{"formula": "orthorhombic GeAsS", "sg": "Pnna", "case": "N substituting for S", "xc": "r2SCAN+rVV10 with HSE06 band edges", "number of singly occupied orbitals in the 0 charge state": 1, "number of singly occupied orbitals in the -1 charge state": 0.00}
{"formula": "FeAs4", "sg": "C2221", "case": "As vacancy, site 8c at 0.22 0.48 0.7", "xc": "r2SCAN with HSE06 band edges", "number of singly occupied orbitals in the -1 charge state": 0.00, "number of singly occupied orbitals in the -2 charge state": 1}
{"formula": "Mg2GeS4", "sg": "Pnma", "case": "Ge on Mg's site, site 4a at 0 0 0", "xc": "r2SCAN with HSE06 band edges", "remark": "further charges may be stable", "number of singly occupied orbitals in the +2 charge state": 0.00, "number of singly occupied orbitals in the +1 charge state": 1, "number of singly occupied orbitals in the 0 charge state": 0.00}
{"formula": "h-BN", "case": "P at an interstitial site", "xc": "r2SCAN+rVV10 with HSE06 band edges", "number of singly occupied orbitals in the +2 charge state": 1, "number of singly occupied orbitals in the +1 charge state": 2, "number of singly occupied orbitals in the 0 charge state": 1, "number of singly occupied orbitals in the -1 charge state": 0.00, "number of singly occupied orbitals in the -2 charge state": 1}
{"formula": "monoclinic Cu2GeS3", "case": "Ge antisite on the Cu site, site 4a at 0.0 0.25 0.5", "xc": "r2SCAN with HSE06 band edges", "remark": "further charges may be stable", "number of singly occupied orbitals in the +2 charge state": 1, "number of singly occupied orbitals in the +1 charge state": 0.00}
{"formula": "monoclinic Al4P6S18", "sg": "C2", "case": "Al monovacancy, site 2a at 0 0.35 0", "xc": "r2SCAN+rVV10 with HSE06 band edges", "number of singly occupied orbitals in the -1 charge state": 0.00, "number of singly occupied orbitals in the -2 charge state": 1, "number of singly occupied orbitals in the -3 charge state": 0.00}
{"formula": "triclinic Y2MoO12Se3", "sg": "P-1", "case": "Zr substituting for Y, site 2i at 0.2 0.18 0.17", "xc": "r2SCAN with HSE06 band edges", "remark": "further charges may be stable", "number of singly occupied orbitals in the +1 charge state": 0.00, "number of singly occupied orbitals in the 0 charge state": 1}
{"formula": "tetragonal ordered Mg0.5Zn0.5S", "sg": "P-4m2", "case": "N substituting for S", "xc": "r2SCAN with HSE06 band edges", "number of singly occupied orbitals in the +3 charge state": 2, "number of singly occupied orbitals in the +1 charge state": 0.00, "number of singly occupied orbitals in the 0 charge state": 1, "number of singly occupied orbitals in the -1 charge state": 0.00}
{"formula": "ZnY2Se4 spinel", "case": "interstitial Se", "xc": "r2SCAN+rVV10 with HSE06 band edges", "number of singly occupied orbitals in the +2 charge state": 0.00, "number of singly occupied orbitals in the +1 charge state": 1, "number of singly occupied orbitals in the 0 charge state": 0.00}
{"formula": "cubic RhZrSb", "sg": "F-43m", "case": "Zr monovacancy", "xc": "r2SCAN with HSE06 band edges", "number of singly occupied orbitals in the +1 charge state": 1, "number of singly occupied orbitals in the 0 charge state": 2, "number of singly occupied orbitals in the -1 charge state": 3, "number of singly occupied orbitals in the -2 charge state": 2, "number of singly occupied orbitals in the -3 charge state": 1, "number of singly occupied orbitals in the -4 charge state": 0.00}
{"formula": "monoclinic Y2C3N6", "sg": "C2/m", "case": "Zr substituting for Y", "xc": "r2SCAN with HSE06 band edges", "remark": "further charges may be stable", "number of singly occupied orbitals in the +1 charge state": 0.00, "number of singly occupied orbitals in the 0 charge state": 1}
{"formula": "brookite TiO2", "case": "Ga substituting for Ti", "xc": "r2SCAN with HSE06 band edges", "number of singly occupied orbitals in the +2 charge state": 1, "number of singly occupied orbitals in the +1 charge state": 0.00, "number of singly occupied orbitals in the -1 charge state": 0.00}